{"formula": "TaNbNi", "sg": "Fmmm, #69", "xc": "SevenNet-l3i5 (machine-learned potential)", "cell volume V [Å³]": 379.7, "number of atoms in the cell": 24}
{"formula": "YPdAs", "sg": "F4̄3m, #216", "xc": "HSE", "unit cell volume (12 atoms) [Å³]": 253.8, "volume per atom [Å³]": 21.15}
{"formula": "SmSbO₄", "sg": "P2₁/c, #14", "xc": "r²SCAN", "volume of the unit cell (Z = 4) [Å³]": 311.8}
{"formula": "SrCa₂CuSi₂O₈", "sg": "P3̄m1, #164", "xc": "revTPSS", "volume of the unit cell (14 atoms) [Å³]": 169.9}
{"formula": "GeZrO4", "sg": "R-3m", "xc": "rSCAN", "cell volume V (hexagonal axes) [Å³]": 360.5, "number of formula units Z": 6}
{"formula": "Zn6TiO8", "sg": "Fm-3m", "xc": "rigid-ion Morse (force field)", "conventional cell volume (Z = 4) [Å³]": 593.2}
{"formula": "B₅N₄P", "sg": "I4̄, #82", "xc": "HSE", "unit cell volume [Å³]": 137.9, "number of atoms in the cell": 20, "volume per atom [Å³]": 6.893}
{"formula": "Ta₃SiTe₆", "sg": "Pnma, #62", "xc": "r2SCAN+rVV10", "volume of the conventional unit cell (Z = 4) [Å³]": 1042, "volume per atom [Å³]": 26.04}
{"formula": "K5NaS3", "sg": "P-62m", "xc": "GGA-PBE", "unit cell volume [Å³]": 303.7, "number of atoms in the cell": 9}
{"formula": "RuCo₂PdSi₈", "sg": "P4/mmm, #123", "xc": "GGA-PBEsol", "volume of the unit cell [Å³]": 165.3, "number of formula units Z": 1, "volume per atom [Å³]": 13.78}
{"formula": "ScI₂Br", "sg": "C2/m, #12", "xc": "r2SCAN+rVV10", "volume of the unit cell (16 atoms) [Å³]": 579.2}
{"formula": "Pb₄Sn₄S₄TeSe₃", "sg": "Cm, #8", "xc": "N12", "remark": "doubtful: the cells may differ in a second way, such as a distortion that only some of them made, so their differences needn't come from the stated change", "volume of the conventional unit cell [Å³]": 881.9, "number of formula units Z": 2, "volume per atom [Å³]": 27.56}
{"formula": "CuNi4O5", "sg": "Cmcm", "xc": "r2SCAN+rVV10", "unit cell volume [Å³]": 364.0, "number of atoms in the cell": 40}
{"formula": "AgAuO₃", "sg": "Cc, #9", "xc": "SevenNet-l3i5 (machine-learned potential)", "unit cell volume [Å³]": 275.4, "number of atoms in the cell": 20}
{"formula": "Mn5Co", "sg": "P-62m", "xc": "MEAM (force field)", "cell volume V [Å³]": 72.41, "number of formula units Z": 1}
{"formula": "Zr₃Te", "sg": "P4/mmm, #123", "xc": "SevenNet-0 (machine-learned potential)", "unit cell volume [Å³]": 89.99, "number of formula units Z": 1, "volume per atom [Å³]": 22.50}
{"formula": "LiPd₂Sn", "sg": "Fm3̄m, #225", "xc": "SevenNet-l3i5 (machine-learned potential)", "volume of the conventional unit cell [Å³]": 257.2, "number of formula units Z": 4, "volume per atom [Å³]": 16.07}
{"formula": "SiW2AlC2", "sg": "P63/mmc", "xc": "GGA-PBEsol", "volume of the unit cell (12 atoms) [Å³]": 136.0}
{"formula": "In₅GaAs₂P₄", "sg": "Pm, #6", "xc": "MACE-MPA-0+D3(BJ) (machine-learned potential)", "unit cell volume (12 atoms) [Å³]": 310.0}
{"formula": "AuAgIn", "sg": "P4/nmm, #129", "xc": "PET-OMat-S (machine-learned potential)", "unit-cell volume [Å³]": 120.0, "number of atoms in the cell": 6, "volume per atom [Å³]": 20.01}
{"formula": "PtO2N2Cl6", "sg": "P21/c", "xc": "r2SCAN+rVV10", "unit cell volume (Z = 2) [Å³]": 436.5, "volume per atom [Å³]": 19.84}
{"formula": "Rh2O3(II)-type Al₂O₃", "xc": "PET-MAD-S 1.6+D3(BJ) (machine-learned potential)", "cell volume V [Å³]": 165.1, "number of atoms in the cell": 20}
{"formula": "MgHg₆Te₇", "sg": "R3m, #160", "xc": "PET-MAD-S 1.6+D3(BJ) (machine-learned potential)", "unit cell volume (hexagonal axes, 42 atoms) [Å³]": 1454}
{"formula": "orthopyroxene-type MnGeO₃", "xc": "PBE+D3", "remark": "D3 may have made this false", "volume of the unit cell (Z = 16) [Å³]": 983.2}